According to PBE+U, Na2MnO3 [C2/m] has a unit cell volume of 261.4 Å³ and a number of atoms in the cell of 24.